Calculated properties

| Compound | Symmetry | Method | Result |
|---|---|---|---|
| Rb$_{2}$TaPo$_{3}$O$_{12}$ | #166 | r2SCAN | density of states at the Fermi energy including spin-orbit interaction 0.18 per eV per atom |
| TaNb$_{2}$Se$_{4}$S$_{2}$ | #8 | r2SCAN+rVV10 | density of states at the Fermi energy including spin-orbit interaction 0.44 per eV per atom |
| Ni$_{2}$IrAu | #123 | r2SCAN | density of states at the Fermi energy including spin-orbit interaction 0.95 per eV per atom |
| Zr4CoAu | P4/mcc | r2SCAN | density of states at the Fermi energy including spin-orbit interaction 1.02 per eV per atom |
| Li$_{2}$CaUTe$_{4}$ | #10 | r2SCAN+rVV10 | density of states at the Fermi energy including spin-orbit interaction 0.26 per eV per atom |
| Au$_{2}$InSb | #38 | r2SCAN | density of states at the Fermi energy including spin-orbit interaction 0.37 per eV per atom |
| NiPtZnAl | #216 | r2SCAN | density of states at the Fermi energy including spin-orbit interaction 0.45 per eV per atom; atomization energy per atom with SOC 4.33 eV atom⁻¹ |
| Pu$_{3}$Al | #221 | r2SCAN | density of states at the Fermi energy including spin-orbit interaction 1.03 per eV per atom |
| Pd6AuBi2 | C2/m | r2SCAN | density of states at the Fermi energy including spin-orbit interaction 0.39 per eV per atom |
| VW$_{2}$Al$_{8}$ | #12 | r2SCAN | density of states at the Fermi energy including spin-orbit interaction 0.40 per eV per atom; atomization energy per atom with SOC 4.63 eV atom⁻¹ |
| NiPt$_{2}$ | #164 | r2SCAN | density of states at the Fermi energy including spin-orbit interaction 0.51 per eV per atom; atomization energy per atom with SOC 5.07 eV atom⁻¹ |
| La$_{6}$Ge$_{2}$PTe$_{3}$ | #12 | r2SCAN+rVV10 | density of states at the Fermi energy including spin-orbit interaction 0.24 per eV per atom |
| AgIBr$_{5}$ | #2 | r2SCAN+rVV10 | density of states at the Fermi energy including spin-orbit interaction 0.16 per eV per atom |
| Hf2NiIr3Si4 | P-4m2 | r2SCAN | density of states at the Fermi energy including spin-orbit interaction 0.48 per eV per atom; atomization energy per atom with SOC 6.31 eV atom⁻¹ |
| NbNi$_{4}$Au | #216 | r2SCAN | density of states at the Fermi energy including spin-orbit interaction 0.62 per eV per atom |
| Ag4TeS5 | I4/m | r2SCAN | density of states at the Fermi energy including spin-orbit interaction 0.41 per eV per atom |
| Y2Hf4Al3C3 | C2/c | r2SCAN | density of states at the Fermi energy including spin-orbit interaction 0.32 per eV per atom; atomization energy per atom with SOC 6.24 eV atom⁻¹ |
| AcPd$_{4}$H$_{6}$ | #1 | r2SCAN | density of states at the Fermi energy including spin-orbit interaction 0.12 per eV per atom |
| Y$_{2}$IrCu$_{3}$Ge$_{4}$ | #115 | r2SCAN | density of states at the Fermi energy including spin-orbit interaction 0.34 per eV per atom |
| Ta3CoGa2C | Fd-3m | r2SCAN | density of states at the Fermi energy including spin-orbit interaction 0.36 per eV per atom |
| LaBiScO2 | Cmcm | r2SCAN | density of states at the Fermi energy including spin-orbit interaction 0.14 per eV per atom |
| VMnRuPt | #47 | r2SCAN | density of states at the Fermi energy including spin-orbit interaction 1.05 per eV per atom; atomization energy per atom with SOC 5.18 eV atom⁻¹ |
| Sr6Sb2AsSe | P21/c | r2SCAN+rVV10 | density of states at the Fermi energy including spin-orbit interaction 0.21 per eV per atom |
| Hf$_{4}$AuZn | #123 | r2SCAN | density of states at the Fermi energy including spin-orbit interaction 0.55 per eV per atom |
| Sc$_{2}$ZrIr$_{3}$ | #123 | r2SCAN | density of states at the Fermi energy including spin-orbit interaction 0.39 per eV per atom; atomization energy per atom with SOC 6.48 eV atom⁻¹ |
| Ba2Zn3GaSn4 | P-4m2 | r2SCAN | density of states at the Fermi energy including spin-orbit interaction 0.26 per eV per atom |
| La$_{5}$Te$_{5}$S | #12 | r2SCAN+rVV10 | density of states at the Fermi energy including spin-orbit interaction 0.46 per eV per atom |
| KI4 | P1 | r2SCAN+rVV10 | density of states at the Fermi energy including spin-orbit interaction 0.16 per eV per atom |
| W$_{4}$Mo$_{3}$ | #139 | r2SCAN | density of states at the Fermi energy including spin-orbit interaction 0.49 per eV per atom |
| Ge$_{3}$As$_{2}$Te$_{6}$ | #160 | r2SCAN+rVV10 | density of states at the Fermi energy including spin-orbit interaction 0.05 per eV per atom |
| Mg$_{5}$RhAu$_{2}$ | #55 | r2SCAN | density of states at the Fermi energy including spin-orbit interaction 0.28 per eV per atom |
| TaNb$_{3}$Mo$_{8}$ | #71 | r2SCAN | density of states at the Fermi energy including spin-orbit interaction 0.43 per eV per atom |